First-principles data

At the r2SCAN level, Cd2Mg2KAs3 (space group R-3m) shows a mean atomic volume of 25.7 Å³ per atom. At the r²SCAN+rVV10 level, Tl2RbCsCl8 (space group I-4) shows a theoretical band gap Eg of 2.93 eV. At the r²SCAN with HSE06 band edges level, Cr on Sr's site in Ba2SrO3 (space group Immm) shows a charge-state transition level (0/+) referenced to the VBM of 2.87 eV, a charge-state transition level (0/+) under the CBM of 0.67 eV, a charge-state transition level (−/0) referenced to the VBM of 3.25 eV and a charge-state transition level (−/0) under the CBM of 0.29 eV. At the r²SCAN+rVV10 level, C14H11ClN2O (space group P-1) shows a N 2p orbital occupancy per atom of 3.8, an occupied N 2p band center relative to the valence band maximum of -5.22 eV, a Cl 3p orbital occupancy per atom of 5.1 and an occupied Cl 3p band center relative to the valence band maximum of -3.37 eV.